Simulation summary

Within HSE06 + spin-orbit coupling, free carriers (electrons) in AlInP2 (P-4m2) is found to have a Seebeck coefficient at 900 K (doping 1e+18 per cm³) of -640 μV/K, a Seebeck coefficient at 900 K (doping 1e+19 per cm³) of -444 μV/K, a Seebeck coefficient at 900 K (doping 1e+20 per cm³) of -260 μV/K and a Seebeck coefficient at 900 K (doping 1e+21 per cm³) of -115 μV/K.

HfLa2O5 (Cmcm) was studied in r2SCAN, where its mean electron effective mass equals 0.62 m_e.

Within PET-MAD-S 1.6 (machine-learned potential), Ag2MgSiSe4 (I-42m) ([001] axis strained uniaxially by -1.5%) is found to have a volume of 25 Å³/atom.

Within r2SCAN, Sc2Mg2Co (I4/mmm) is found to have an elastic constant (C11) of 131 GPa, an elastic constant (C12) of 18.2 GPa, an elastic constant (C13) of 40.7 GPa, an elastic constant (C33) of 79.5 GPa, an elastic constant (C44) of 60.1 GPa and an elastic constant (C66) of 29.5 GPa.

Within r2SCAN, Ag4KF7 (Cm) is found to have a mean Bader basin volume (K) of 17.4 Å³, a mean Bader basin volume (Ag) of 16.8 Å³ and a mean Bader basin volume (F) of 13.3 Å³.

Au4Cr (I4/m) was studied in r2SCAN + spin-orbit coupling, where its orbital moments (spins along c, Au) equals 0.013 μB and its orbital moments (spins along a, Au) equals 0.006 μB.

Within r2SCAN+rVV10, Cs2AgBr3Cl (Amm2) is found to have a formation energy of -1.4 eV/atom.

Within r2SCAN, Pb2EuAtF5 (P4/nmm) is found to have an electrons per atom (filled shells, Pb 6s) of 1.9, a band centre from the Fermi level (filled shells, Pb 6s) of -9.15 eV, an electrons per atom (filled shells, Pb 6p) of 0.9, a band centre from the Fermi level (filled shells, Pb 6p) of -6.83 eV, an electrons per atom (filled shells, Eu 5d) of 0.6 and a band centre from the Fermi level (filled shells, Eu 5d) of -7.82 eV.